Computed values

When rhombohedral CdGa₄P₄S (R3m) is calculated with r2SCAN, the constant-volume heat capacity at 50 K is 54 J/(mol K), the constant-volume heat capacity at 100 K is 117 J/(mol K), the constant-volume heat capacity at 200 K is 192 J/(mol K), the constant-volume heat capacity at 298 K is 220 J/(mol K), the constant-volume heat capacity at 600 K is 241 J/(mol K) and the constant-volume heat capacity at 1000 K is 247 J/(mol K).
We ran r2SCAN on CaZn2Ti2O7 (Imm2) and found that its constant-volume heat capacity at 50 K is 34 J/(mol K), its constant-volume heat capacity at 100 K is 95 J/(mol K), its constant-volume heat capacity at 200 K is 184 J/(mol K), its constant-volume heat capacity at 298 K is 230 J/(mol K), its constant-volume heat capacity at 600 K is 277 J/(mol K) and its constant-volume heat capacity at 1000 K is 292 J/(mol K).
When Ca2Rh (Fm-3m) is calculated with r2SCAN, the constant-volume heat capacity at 50 K is 32.1 J/(mol K), the constant-volume heat capacity at 100 K is 56.7 J/(mol K), the constant-volume heat capacity at 200 K is 69.3 J/(mol K), the constant-volume heat capacity at 298 K is 72.3 J/(mol K), the constant-volume heat capacity at 600 K is 74.1 J/(mol K) and the constant-volume heat capacity at 1000 K is 74.7 J/(mol K).
When orthorhombic BaMn₂O₄(O₂)₂ (Fddd) is calculated with r2SCAN, the constant-volume heat capacity at 50 K is 40 J/(mol K), the constant-volume heat capacity at 100 K is 85 J/(mol K), the constant-volume heat capacity at 200 K is 158 J/(mol K), the constant-volume heat capacity at 298 K is 201 J/(mol K), the constant-volume heat capacity at 600 K is 249 J/(mol K) and the constant-volume heat capacity at 1000 K is 264 J/(mol K).
When tetragonal YBi₂O₄I (P4/mmm) is calculated with r2SCAN, the constant-volume heat capacity at 50 K is 52.0 J/(mol K), the constant-volume heat capacity at 100 K is 96.0 J/(mol K), the constant-volume heat capacity at 200 K is 148.8 J/(mol K), the constant-volume heat capacity at 298 K is 172.0 J/(mol K), the constant-volume heat capacity at 600 K is 192.0 J/(mol K) and the constant-volume heat capacity at 1000 K is 196.8 J/(mol K).
When rhombohedral YScN₂ (R3̄m) is calculated with r2SCAN, the constant-volume heat capacity at 50 K is 6.8 J/(mol K), the constant-volume heat capacity at 100 K is 29.2 J/(mol K), the constant-volume heat capacity at 200 K is 63.6 J/(mol K), the constant-volume heat capacity at 298 K is 79.6 J/(mol K), the constant-volume heat capacity at 600 K is 94.0 J/(mol K) and the constant-volume heat capacity at 1000 K is 97.6 J/(mol K).
When tetragonal lithium zinc thiophosphate (LiZnPS4) (I4̄) is calculated with r2SCAN, the constant-volume heat capacity at 50 K is 35.7 J/(mol K), the constant-volume heat capacity at 100 K is 75.6 J/(mol K), the constant-volume heat capacity at 200 K is 126.0 J/(mol K), the constant-volume heat capacity at 298 K is 147.7 J/(mol K), the constant-volume heat capacity at 600 K is 166.6 J/(mol K) and the constant-volume heat capacity at 1000 K is 171.5 J/(mol K).
We ran r2SCAN+U+rVV10 on tetragonal CsMn₄Cl₉ (I4₁/a) and found that its constant-volume heat capacity at 50 K is 122 J/(mol K), its constant-volume heat capacity at 100 K is 234 J/(mol K), its constant-volume heat capacity at 200 K is 311 J/(mol K), its constant-volume heat capacity at 298 K is 330 J/(mol K), its constant-volume heat capacity at 600 K is 344 J/(mol K) and its constant-volume heat capacity at 1000 K is 347 J/(mol K).
We ran r2SCAN on Bi3InO6 (R-3) and found that its constant-volume heat capacity at 50 K is 62 J/(mol K), its constant-volume heat capacity at 100 K is 119 J/(mol K), its constant-volume heat capacity at 200 K is 185 J/(mol K), its constant-volume heat capacity at 298 K is 214 J/(mol K), its constant-volume heat capacity at 600 K is 239 J/(mol K) and its constant-volume heat capacity at 1000 K is 246 J/(mol K).
We ran r2SCAN on tetragonal Cu₂FeInSe₄ (I4̄2m) and found that its constant-volume heat capacity at 50 K is 73.6 J/(mol K), its constant-volume heat capacity at 100 K is 137.6 J/(mol K), its constant-volume heat capacity at 200 K is 179.2 J/(mol K), its constant-volume heat capacity at 298 K is 189.6 J/(mol K), its constant-volume heat capacity at 600 K is 196.8 J/(mol K) and its constant-volume heat capacity at 1000 K is 198.4 J/(mol K).
When rhombohedral Ca₂BiInO₆ (R3̄) is calculated with r2SCAN, the constant-volume heat capacity at 50 K is 39 J/(mol K), the constant-volume heat capacity at 100 K is 97 J/(mol K), the constant-volume heat capacity at 200 K is 169 J/(mol K), the constant-volume heat capacity at 298 K is 204 J/(mol K), the constant-volume heat capacity at 600 K is 236 J/(mol K) and the constant-volume heat capacity at 1000 K is 244 J/(mol K).
When CsTlO2 (R-3m) is calculated with r2SCAN, the constant-volume heat capacity at 50 K is 32.0 J/(mol K), the constant-volume heat capacity at 100 K is 57.2 J/(mol K), the constant-volume heat capacity at 200 K is 82.0 J/(mol K), the constant-volume heat capacity at 298 K is 90.8 J/(mol K), the constant-volume heat capacity at 600 K is 97.2 J/(mol K) and the constant-volume heat capacity at 1000 K is 98.8 J/(mol K).
We ran r2SCAN on gamma-sodium molybdate (Na2MoO4) and found that its constant-volume heat capacity at 50 K is 39.9 J/(mol K), its constant-volume heat capacity at 100 K is 79.8 J/(mol K), its constant-volume heat capacity at 200 K is 119.0 J/(mol K), its constant-volume heat capacity at 298 K is 137.9 J/(mol K), its constant-volume heat capacity at 600 K is 161.0 J/(mol K) and its constant-volume heat capacity at 1000 K is 169.4 J/(mol K). When Na2MoO4 (Fd-3m) is measured, the heat capacity is 141.71 J/(mol K) (298 K).
When monoclinic Sr₃Pt₂O₆ (C2/c) is calculated with r2SCAN, the constant-volume heat capacity at 50 K is 48 J/(mol K), the constant-volume heat capacity at 100 K is 111 J/(mol K), the constant-volume heat capacity at 200 K is 186 J/(mol K), the constant-volume heat capacity at 298 K is 224 J/(mol K), the constant-volume heat capacity at 600 K is 260 J/(mol K) and the constant-volume heat capacity at 1000 K is 268 J/(mol K).
We ran r2SCAN+rVV10 on hexagonal Na₃Sr₃GaP₄ (P6₃mc) and found that its constant-volume heat capacity at 50 K is 81 J/(mol K), its constant-volume heat capacity at 100 K is 175 J/(mol K), its constant-volume heat capacity at 200 K is 241 J/(mol K), its constant-volume heat capacity at 298 K is 258 J/(mol K), its constant-volume heat capacity at 600 K is 271 J/(mol K) and its constant-volume heat capacity at 1000 K is 273 J/(mol K).
We ran r2SCAN on Sr3BiRhO6 (R-3c) and found that its constant-volume heat capacity at 50 K is 48 J/(mol K), its constant-volume heat capacity at 100 K is 120 J/(mol K), its constant-volume heat capacity at 200 K is 200 J/(mol K), its constant-volume heat capacity at 298 K is 234 J/(mol K), its constant-volume heat capacity at 600 K is 263 J/(mol K) and its constant-volume heat capacity at 1000 K is 271 J/(mol K).
When monoclinic BaVO₂(PO₄) (P2₁/c) is calculated with r2SCAN, the constant-volume heat capacity at 50 K is 30.6 J/(mol K), the constant-volume heat capacity at 100 K is 69.3 J/(mol K), the constant-volume heat capacity at 200 K is 122.4 J/(mol K), the constant-volume heat capacity at 298 K is 154.8 J/(mol K), the constant-volume heat capacity at 600 K is 198.0 J/(mol K) and the constant-volume heat capacity at 1000 K is 214.2 J/(mol K).
We ran r2SCAN on hexagonal BaSn₃O₄ (P6̄2c) and found that its constant-volume heat capacity at 50 K is 53.6 J/(mol K), its constant-volume heat capacity at 100 K is 100.8 J/(mol K), its constant-volume heat capacity at 200 K is 148.8 J/(mol K), its constant-volume heat capacity at 298 K is 170.4 J/(mol K), its constant-volume heat capacity at 600 K is 191.2 J/(mol K) and its constant-volume heat capacity at 1000 K is 196.0 J/(mol K).
When monoclinic SrAgF₄ (C2/m) is calculated with r2SCAN, the constant-volume heat capacity at 50 K is 33.6 J/(mol K), the constant-volume heat capacity at 100 K is 76.2 J/(mol K), the constant-volume heat capacity at 200 K is 118.8 J/(mol K), the constant-volume heat capacity at 298 K is 133.8 J/(mol K), the constant-volume heat capacity at 600 K is 145.2 J/(mol K) and the constant-volume heat capacity at 1000 K is 148.2 J/(mol K).
When tetragonal EuZnSbF (P4/nmm) is calculated with r2SCAN, the constant-volume heat capacity at 50 K is 40.8 J/(mol K), the constant-volume heat capacity at 100 K is 72.0 J/(mol K), the constant-volume heat capacity at 200 K is 90.8 J/(mol K), the constant-volume heat capacity at 298 K is 95.6 J/(mol K), the constant-volume heat capacity at 600 K is 98.8 J/(mol K) and the constant-volume heat capacity at 1000 K is 99.2 J/(mol K).
When rhombohedral LuCuO₂ (R3̄m) is calculated with r2SCAN, the constant-volume heat capacity at 50 K is 23.2 J/(mol K), the constant-volume heat capacity at 100 K is 42.8 J/(mol K), the constant-volume heat capacity at 200 K is 68.0 J/(mol K), the constant-volume heat capacity at 298 K is 81.2 J/(mol K), the constant-volume heat capacity at 600 K is 94.0 J/(mol K) and the constant-volume heat capacity at 1000 K is 97.6 J/(mol K).
When monoclinic zinc metaborate (ZnB2O4) (C2/c) is calculated with r2SCAN, the constant-volume heat capacity at 50 K is 9.8 J/(mol K), the constant-volume heat capacity at 100 K is 28.7 J/(mol K), the constant-volume heat capacity at 200 K is 65.1 J/(mol K), the constant-volume heat capacity at 298 K is 95.2 J/(mol K), the constant-volume heat capacity at 600 K is 143.5 J/(mol K) and the constant-volume heat capacity at 1000 K is 161.7 J/(mol K).
When 2H-lead iodide (PbI2) is calculated with r2SCAN+rVV10, the constant-volume heat capacity at 50 K is 55.2 J/(mol K), the constant-volume heat capacity at 100 K is 68.7 J/(mol K), the constant-volume heat capacity at 200 K is 73.2 J/(mol K), the constant-volume heat capacity at 298 K is 74.1 J/(mol K), the constant-volume heat capacity at 600 K is 74.7 J/(mol K) and the constant-volume heat capacity at 1000 K is 74.7 J/(mol K). Measurements on it find a heat capacity of 77.36 J/(mol K) (298 K).
When orthorhombic ferric oxide (Fe2O3) (Pna2₁) is calculated with r2SCAN+U, the constant-volume heat capacity at 50 K is 10.0 J/(mol K), the constant-volume heat capacity at 100 K is 35.0 J/(mol K), the constant-volume heat capacity at 200 K is 74.5 J/(mol K), the constant-volume heat capacity at 298 K is 95.0 J/(mol K), the constant-volume heat capacity at 600 K is 115.5 J/(mol K) and the constant-volume heat capacity at 1000 K is 121.5 J/(mol K). As measured, Fe2O3 (haematite, R-3c) has a heat capacity of 103.85 J/(mol K) (298 K).